* (10-1)-oriented monoclinic S₃Ti surface (P2₁/m, #11), terminated by a half-occupied layer of S, with Ti, a half-occupied layer of S and S beneath, from the bulk band edges: r2SCAN+rVV10 surface ionization potential 5.37 eV
* (112)-oriented tetragonal CdTe₂Zn surface (P-4m2, #115), Te-terminated, with CdZn beneath, from the bulk band edges: HSE06 surface ionization potential 5.63 eV
* LiCu3S2 (Pn-3m), (111) surface: r2SCAN surface ionization potential 3.88 eV
* (110)-oriented tetragonal O₃PbZr surface (I4/mcm, #140), O-terminated, with Zr₂O₂ beneath, from the bulk band edges: HSE06 surface ionization potential 5.47 eV
* (101)-oriented triclinic Hg₃O₆V₂ surface (P-1, #2): r2SCAN surface ionization potential 6.41 eV
* Zn2AlO2N (Cmc21), (100) surface, ending in ZnO over AlN, from the bulk band edges: HSE06 surface ionization potential 6.47 eV
* monoclinic InVO4 (C2/m), (110) surface, ending in O over O and In, from the bulk band edges: HSE06 surface ionization potential 7.83 eV
* Ag2HgGeTe3S (Cm), (110) surface, ending in half a plane of Te over Ag, from the bulk band edges: HSE06 surface ionization potential 5.76 eV